At the r²SCAN level, Yb6NpO12 (space group R-3) shows a hole mass (in the ab plane) of 9.7 m_e and a hole mass (along c) of 10 m_e.
According to GGA-PBEsol, MnPtNi2 (space group I-4m2) (remark: not the ground state) has a magnetic moment of 0.78 μB/atom.
At the r²SCAN level, the (130) surface of BaBiO2Cl (space group Cmcm) (terminated by BiO2Cl over Ba) shows a tensile surface stress averaged over directions of 0.4 N/m.
According to rev-vdW-DF2, CaLiAl (space group P-62m) (remark: doubtful) has a density of states within about 0.2 eV of the Fermi level of 1.004 states/eV per atom.
According to r²SCAN, Y4NiZn (space group F-43m) has a nearest neighbours (Y–Ni) of 2.77 Å, a nearest neighbours (Zn–Zn) of 2.90 Å and a nearest neighbours (Y–Zn) of 3.27 Å.
At the SOGGA level, CoPdAs (space group F-43m) shows a volume of 14.4 Å³/atom.
At the r²SCAN level, Na2PdSe2 (space group Cmc21) shows an electron mass (along a) of 0.25 m_e, an electron mass (along c) of 1.2 m_e and an electron mass (along b) of 5.3 m_e.
According to r²SCAN, CsRbK2CdAs2 (space group R3m) has a hole mass (harmonic mean over directions) of 1.513 m_e.
At the r2SCAN+U shifted to the HSE06 gap level, SrWF6 (space group P-1) shows a refractive index at 589 nm (at 42° from a) of 1.53, a refractive index at 589 nm (at 35° from c) of 1.57 and a refractive index at 589 nm (at 48° from a) of 1.58.
At the r2SCAN+rVV10 shifted to the HSE06 gap level, C12H20N2O5 (space group P-1) shows a calculated onset above band gap of 0.03 eV, an onset of direct absorption at 10 per μm of 2.98 eV, a direct absorption at 589 nm of 0.00 per μm and an efficiency of an ideal solar cell 0.5 μm thick by direct absorption of 13.9 %.
At the HSE06 level, PbZn2STe2 (space group Imm2) shows a calculated band gap of 1.49 eV.
According to r2SCAN+rVV10, K2BeSe2 (space group Ibam) has an electron effective mass of 0.29 m_e.
At the r2SCAN shifted to the HSE06 gap level, ZnCr2O7 (space group P21) shows an onset of direct absorption at 1 per μm of 3.84 eV, a calculated onset above band gap of 0.10 eV, an onset of direct absorption at 10 per μm of 3.98 eV, a direct absorption at 589 nm of 0.00 per μm and an efficiency of an ideal solar cell 0.5 μm thick by direct absorption of 0.2 %.
At the r²SCAN level, Sr2Y2Sn2O (space group I4/mmm) (remark: metallic, and in good metals electrons carry most of the heat) shows a bulk over shear modulus of 1.42, a longitudinal sound speed of 4.52 km/s, a transverse sound speed of 2.72 km/s, a mean sound speed of 3.01 km/s, a Debye temperature of 294 K and a minimum lattice thermal conductivity of 0.60 W/(m K).
According to PET-OMat-S (machine-learned potential), LaMn2GeSi (space group I4mm) (+1.5% biaxial strain in the (001) plane) has a volume of 17.8 Å³/atom.
At the r²SCAN level, DyTiSi (space group P4/nmm) shows a shear modulus of 60 GPa and a Young's modulus of 148 GPa.